crystal & symmetry & theory & remark & result \\
\hline
Mg2AuAlTe4 & I-42m & PET-OMAD-S (machine-learned potential) & - & atomic volume 31.3 Å³ per atom \\
orthorhombic Ni5Ir3 & Cmmm & PBEsol & - & formation energy per atom 0.03 eV/atom \\
BeAl2O4(100)–TiN(001) interface & - & r2SCAN+rVV10 & this method failed a lab check: a work of adhesion's change between two substrates & reversible work per unit area to separate the interface into two free surfaces 1.24 J/m²; metal–substrate work of adhesion W_a (not exceeding 2σ_metal) 1.24 J/m²; Young contact angle θ_Y 108 ° \\
monoclinic CaYCuTe3 & P2_1/m & r2SCAN with spin–orbit coupling & The undoped crystal's own electrons and holes change the coefficient by 10 μV/K or more up to 10¹⁸ per cm³ at 600 K and up to 10¹⁹ at 900 K, and the second set's often at heavier doping and lower temperature too. Those values, of which some even have their sign reversed, hang on the gap, and on giving electrons and holes the same relaxation time. r2SCAN usually makes a gap too narrow. HSE06 gives these bands a gap of 0.92 eV & intrinsic electrical conductivity divided by the relaxation time at 300 K 0.00011 ×10¹⁸ per Ω m s; intrinsic electrical conductivity divided by the relaxation time at 600 K 0.043 ×10¹⁸ per Ω m s; intrinsic electrical conductivity divided by the relaxation time at 900 K 0.38 ×10¹⁸ per Ω m s \\